Calculated properties

cubic BaSrAuSb (space group F-43m); HSE06 + SOC; undoped conductivity over relaxation time (600 K) 0.0067 ×10¹⁸ per Ω m s; undoped conductivity over relaxation time (900 K) 0.18 ×10¹⁸ per Ω m s
tetragonal AgCuCdSnSe4 (space group I-4); r2SCAN + SOC (remark: The undoped crystal's own electrons and holes change the coefficient by 10 μV/K or more up to 10¹⁹ per cm³ at 300 K, up to 10²⁰ at 600 K and up to 10²⁰ at 900 K, and the second set's often at heavier doping and lower temperature too. Those values, of which some even have their sign reversed, hang on the gap, and on giving electrons and holes the same relaxation time. r2SCAN usually makes a gap too narrow. HSE06 gives these bands a gap of 0.56 eV); undoped conductivity over relaxation time (300 K) 0.44 ×10¹⁸ per Ω m s; undoped conductivity over relaxation time (600 K) 1.4 ×10¹⁸ per Ω m s; undoped conductivity over relaxation time (900 K) 2.8 ×10¹⁸ per Ω m s
tetragonal TaTe4 (space group P4/mcc); r2SCAN + SOC (remark: The undoped crystal's own electrons and holes change the coefficient by 10 μV/K or more up to 10²¹ per cm³ at 300 K, up to 10²¹ at 600 K and up to 10²¹ at 900 K, and the second set's often at heavier doping and lower temperature too. Those values, of which some even have their sign reversed, hang on the overlap, and on giving electrons and holes the same relaxation time. r2SCAN can close a real gap. HSE06 gives these bands no gap); undoped conductivity over relaxation time (a, 300 K) 73 ×10¹⁸ per Ω m s; undoped conductivity over relaxation time (a, 600 K) 73 ×10¹⁸ per Ω m s; undoped conductivity over relaxation time (a, 900 K) 73 ×10¹⁸ per Ω m s; undoped conductivity over relaxation time (c, 300 K) 180 ×10¹⁸ per Ω m s; undoped conductivity over relaxation time (c, 600 K) 180 ×10¹⁸ per Ω m s; undoped conductivity over relaxation time (c, 900 K) 170 ×10¹⁸ per Ω m s
rhombohedral La2GeI2 (space group R-3m); r2SCAN + SOC (remark: The undoped crystal's own electrons and holes change the coefficient by 10 μV/K or more up to 10¹⁹ per cm³ at 600 K and up to 10²⁰ at 900 K, and the second set's often at heavier doping and lower temperature too. Those values, of which some even have their sign reversed, hang on the gap, and on giving electrons and holes the same relaxation time. r2SCAN usually makes a gap too narrow. HSE06 gives these bands a gap of 0.60 eV); undoped conductivity over relaxation time (300 K) 0.00021 ×10¹⁸ per Ω m s; undoped conductivity over relaxation time (600 K) 0.12 ×10¹⁸ per Ω m s; undoped conductivity over relaxation time (900 K) 1.2 ×10¹⁸ per Ω m s
Sr2VN3 (space group Cmce); r2SCAN + SOC; undoped conductivity over relaxation time (900 K) 0.00012 ×10¹⁸ per Ω m s
monoclinic Bi3AsSe3 (space group P21/m); HSE06 + SOC; undoped conductivity over relaxation time (300 K) 0.52 ×10¹⁸ per Ω m s; undoped conductivity over relaxation time (600 K) 2.8 ×10¹⁸ per Ω m s; undoped conductivity over relaxation time (900 K) 6.8 ×10¹⁸ per Ω m s
orthorhombic BaCu2SnSe4 (space group Ama2); r2SCAN + SOC (remark: The undoped crystal's own electrons and holes change the coefficient by 10 μV/K or more up to 10¹⁹ per cm³ at 900 K, and the second set's often at heavier doping and lower temperature too. Those values, of which some even have their sign reversed, hang on the gap, and on giving electrons and holes the same relaxation time. r2SCAN usually makes a gap too narrow); undoped conductivity over relaxation time (a, 600 K) 0.0033 ×10¹⁸ per Ω m s; undoped conductivity over relaxation time (a, 900 K) 0.078 ×10¹⁸ per Ω m s; undoped conductivity over relaxation time (b, 600 K) 0.0016 ×10¹⁸ per Ω m s; undoped conductivity over relaxation time (b, 900 K) 0.031 ×10¹⁸ per Ω m s; undoped conductivity over relaxation time (c, 600 K) 0.0043 ×10¹⁸ per Ω m s; undoped conductivity over relaxation time (c, 900 K) 0.095 ×10¹⁸ per Ω m s
Cd2OTe (space group I-42d); r2SCAN + SOC (remark: The undoped crystal's own electrons and holes change the coefficient by 10 μV/K or more up to 10²⁰ per cm³ at 300 K, up to 10²⁰ at 600 K and up to 10²¹ at 900 K, and the second set's often at heavier doping and lower temperature too. Those values, of which some even have their sign reversed, hang on the gap, and on giving electrons and holes the same relaxation time. r2SCAN usually makes a gap too narrow. HSE06 gives these bands a gap of 0.41 eV); undoped conductivity over relaxation time (a, 300 K) 0.59 ×10¹⁸ per Ω m s; undoped conductivity over relaxation time (a, 600 K) 2.0 ×10¹⁸ per Ω m s; undoped conductivity over relaxation time (a, 900 K) 3.9 ×10¹⁸ per Ω m s; undoped conductivity over relaxation time (c, 300 K) 1.1 ×10¹⁸ per Ω m s; undoped conductivity over relaxation time (c, 600 K) 3.2 ×10¹⁸ per Ω m s; undoped conductivity over relaxation time (c, 900 K) 5.5 ×10¹⁸ per Ω m s
orthorhombic SiTe (space group Cmc21); r2SCAN + SOC (remark: The undoped crystal's own electrons and holes change the coefficient by 10 μV/K or more up to 10¹⁸ per cm³ at 600 K and up to 10¹⁹ at 900 K, and the second set's often at heavier doping and lower temperature too. Those values, of which some even have their sign reversed, hang on the gap, and on giving electrons and holes the same relaxation time. r2SCAN usually makes a gap too narrow. HSE06 gives these bands a gap of 0.91 eV); undoped conductivity over relaxation time (a, 300 K) 1.4e-05 ×10¹⁸ per Ω m s; undoped conductivity over relaxation time (a, 600 K) 0.017 ×10¹⁸ per Ω m s; undoped conductivity over relaxation time (a, 900 K) 0.22 ×10¹⁸ per Ω m s; undoped conductivity over relaxation time (b, 300 K) 1.8e-05 ×10¹⁸ per Ω m s; undoped conductivity over relaxation time (b, 600 K) 0.019 ×10¹⁸ per Ω m s; undoped conductivity over relaxation time (b, 900 K) 0.22 ×10¹⁸ per Ω m s
monoclinic Be2Ge2As3P (space group C2); HSE06 + SOC; undoped conductivity over relaxation time (600 K) 2.3e-05 ×10¹⁸ per Ω m s; undoped conductivity over relaxation time (900 K) 0.0028 ×10¹⁸ per Ω m s
hexagonal W3Te2Se4 (space group P-6m2); r2SCAN + SOC (remark: The undoped crystal's own electrons and holes change the coefficient by 10 μV/K or more up to 10¹⁸ per cm³ at 600 K and up to 10¹⁹ at 900 K, and the second set's often at heavier doping and lower temperature too. Those values, of which some even have their sign reversed, hang on the gap, and on giving electrons and holes the same relaxation time. r2SCAN usually makes a gap too narrow. HSE06 gives these bands a gap of 0.77 eV); undoped conductivity over relaxation time (300 K) 7.3e-05 ×10¹⁸ per Ω m s; undoped conductivity over relaxation time (600 K) 0.032 ×10¹⁸ per Ω m s; undoped conductivity over relaxation time (900 K) 0.31 ×10¹⁸ per Ω m s
CuAu-ordered CuInS2; r2SCAN + SOC (remark: The undoped crystal's own electrons and holes change the coefficient by 10 μV/K or more up to 10¹⁹ per cm³ at 600 K and up to 10²⁰ at 900 K, and the second set's often at heavier doping and lower temperature too. Those values, of which some even have their sign reversed, hang on the gap, and on giving electrons and holes the same relaxation time. r2SCAN usually makes a gap too narrow. HSE06 gives these bands a gap of 1.12 eV); undoped conductivity over relaxation time (a, 300 K) 0.0049 ×10¹⁸ per Ω m s; undoped conductivity over relaxation time (a, 600 K) 0.25 ×10¹⁸ per Ω m s; undoped conductivity over relaxation time (a, 900 K) 1.1 ×10¹⁸ per Ω m s; undoped conductivity over relaxation time (c, 300 K) 0.0056 ×10¹⁸ per Ω m s; undoped conductivity over relaxation time (c, 600 K) 0.28 ×10¹⁸ per Ω m s; undoped conductivity over relaxation time (c, 900 K) 1.2 ×10¹⁸ per Ω m s
orthorhombic CsCuZrSe3 (space group Cmcm); HSE06 + SOC; undoped conductivity over relaxation time (600 K) 0.00097 ×10¹⁸ per Ω m s; undoped conductivity over relaxation time (900 K) 0.036 ×10¹⁸ per Ω m s
tetragonal CuGaSnSe4 (space group I-4); r2SCAN + SOC (remark: The undoped crystal's own electrons and holes change the coefficient by 10 μV/K or more up to 10¹⁹ per cm³ at 900 K, and the second set's often at heavier doping and lower temperature too. Those values hang on the gap, and on giving electrons and holes the same relaxation time. r2SCAN usually makes a gap too narrow. HSE06 gives these bands a gap of 1.31 eV); undoped conductivity over relaxation time (a, 600 K) 0.0047 ×10¹⁸ per Ω m s; undoped conductivity over relaxation time (a, 900 K) 0.094 ×10¹⁸ per Ω m s; undoped conductivity over relaxation time (c, 600 K) 0.0033 ×10¹⁸ per Ω m s; undoped conductivity over relaxation time (c, 900 K) 0.060 ×10¹⁸ per Ω m s
orthorhombic Ca2Pd2Ge (space group Fdd2); r2SCAN + SOC (remark: The undoped crystal's own electrons and holes change the coefficient by 10 μV/K or more up to 10²⁰ per cm³ at 300 K, up to 10²¹ at 600 K and up to 10²¹ at 900 K, and the second set's often at heavier doping and lower temperature too. Those values, of which some even have their sign reversed, hang on the overlap, and on giving electrons and holes the same relaxation time. HSE06 gives these bands no gap); undoped conductivity over relaxation time (300 K) 67 ×10¹⁸ per Ω m s; undoped conductivity over relaxation time (600 K) 74 ×10¹⁸ per Ω m s; undoped conductivity over relaxation time (900 K) 83 ×10¹⁸ per Ω m s
hexagonal Ti3GaC2 (space group P63/mmc); r2SCAN + SOC (remark: The undoped crystal's own electrons and holes change the coefficient by 10 μV/K or more up to 10²¹ per cm³ at 300 K, up to 10²¹ at 600 K and up to 10²¹ at 900 K, and the second set's often at heavier doping and lower temperature too. Those values hang on the overlap, and on giving electrons and holes the same relaxation time. r2SCAN can close a real gap. HSE06 gives these bands no gap); undoped conductivity over relaxation time (a, 300 K) 360 ×10¹⁸ per Ω m s; undoped conductivity over relaxation time (a, 600 K) 360 ×10¹⁸ per Ω m s; undoped conductivity over relaxation time (a, 900 K) 350 ×10¹⁸ per Ω m s
rhombohedral SrGa2P2 (space group R-3m); r2SCAN + SOC (remark: The undoped crystal's own electrons and holes change the coefficient by 10 μV/K or more up to 10¹⁸ per cm³ at 600 K and up to 10¹⁹ at 900 K, and the second set's often at heavier doping and lower temperature too. Those values hang on the gap, and on giving electrons and holes the same relaxation time. r2SCAN usually makes a gap too narrow. HSE06 gives these bands a gap of 0.56 eV); undoped conductivity over relaxation time (300 K) 0.0076 ×10¹⁸ per Ω m s; undoped conductivity over relaxation time (600 K) 0.35 ×10¹⁸ per Ω m s; undoped conductivity over relaxation time (900 K) 1.5 ×10¹⁸ per Ω m s
orthorhombic Ba3SrGe2 (space group Ibam); HSE06 + SOC; undoped conductivity over relaxation time (300 K) 0.0094 ×10¹⁸ per Ω m s; undoped conductivity over relaxation time (600 K) 0.27 ×10¹⁸ per Ω m s; undoped conductivity over relaxation time (900 K) 1.1 ×10¹⁸ per Ω m s
tetragonal CdGa2SnAs4 (space group I-42m); HSE06 + SOC; undoped conductivity over relaxation time (a, 300 K) 9.8e-06 ×10¹⁸ per Ω m s; undoped conductivity over relaxation time (a, 600 K) 0.0090 ×10¹⁸ per Ω m s; undoped conductivity over relaxation time (a, 900 K) 0.11 ×10¹⁸ per Ω m s; undoped conductivity over relaxation time (c, 300 K) 7.9e-06 ×10¹⁸ per Ω m s; undoped conductivity over relaxation time (c, 600 K) 0.0076 ×10¹⁸ per Ω m s; undoped conductivity over relaxation time (c, 900 K) 0.097 ×10¹⁸ per Ω m s
delafossite CuTaN2; r2SCAN + SOC (remark: The undoped crystal's own electrons and holes change the coefficient by 10 μV/K or more up to 10¹⁸ per cm³ at 600 K and up to 10¹⁹ at 900 K, and the second set's often at heavier doping and lower temperature too. Those values hang on the gap, and on giving electrons and holes the same relaxation time. r2SCAN usually makes a gap too narrow. HSE06 gives these bands a gap of 1.45 eV); undoped conductivity over relaxation time (a, 600 K) 0.011 ×10¹⁸ per Ω m s; undoped conductivity over relaxation time (a, 900 K) 0.21 ×10¹⁸ per Ω m s; undoped conductivity over relaxation time (c, 600 K) 0.0080 ×10¹⁸ per Ω m s; undoped conductivity over relaxation time (c, 900 K) 0.17 ×10¹⁸ per Ω m s
rhombohedral InAlSb2 (space group R3m); HSE06 + SOC; undoped conductivity over relaxation time (600 K) 0.00035 ×10¹⁸ per Ω m s; undoped conductivity over relaxation time (900 K) 0.016 ×10¹⁸ per Ω m s
tetragonal CuCd2GaSe4 (space group I-42m); r2SCAN + SOC (remark: The undoped crystal's own electrons and holes change the coefficient by 10 μV/K or more up to 10¹⁸ per cm³ at 600 K and up to 10¹⁹ at 900 K, and the second set's often at heavier doping and lower temperature too. Those values, of which some even have their sign reversed, hang on the gap, and on giving electrons and holes the same relaxation time. r2SCAN usually makes a gap too narrow. HSE06 gives these bands a gap of 1.29 eV); undoped conductivity over relaxation time (300 K) 3.3e-05 ×10¹⁸ per Ω m s; undoped conductivity over relaxation time (600 K) 0.023 ×10¹⁸ per Ω m s; undoped conductivity over relaxation time (900 K) 0.26 ×10¹⁸ per Ω m s
monoclinic Ag2HgSnSeS3 (space group Cm); r2SCAN + SOC (remark: The undoped crystal's own electrons and holes change the coefficient by 10 μV/K or more up to 10¹⁸ per cm³ at 300 K, up to 10¹⁹ at 600 K and up to 10²⁰ at 900 K, and the second set's often at heavier doping and lower temperature too. Those values, of which some even have their sign reversed, hang on the gap, and on giving electrons and holes the same relaxation time. r2SCAN usually makes a gap too narrow. HSE06 gives these bands a gap of 0.83 eV); undoped conductivity over relaxation time (best conducting, 300 K) 0.027 ×10¹⁸ per Ω m s; undoped conductivity over relaxation time (best conducting, 600 K) 0.54 ×10¹⁸ per Ω m s; undoped conductivity over relaxation time (best conducting, 900 K) 1.7 ×10¹⁸ per Ω m s; undoped conductivity over relaxation time (second, 300 K) 0.021 ×10¹⁸ per Ω m s; undoped conductivity over relaxation time (second, 600 K) 0.45 ×10¹⁸ per Ω m s; undoped conductivity over relaxation time (second, 900 K) 1.5 ×10¹⁸ per Ω m s
monoclinic BiSb3Te6 (space group Cm); HSE06 + SOC; undoped conductivity over relaxation time (third, 300 K) 0.059 ×10¹⁸ per Ω m s; undoped conductivity over relaxation time (third, 600 K) 0.67 ×10¹⁸ per Ω m s; undoped conductivity over relaxation time (third, 900 K) 1.9 ×10¹⁸ per Ω m s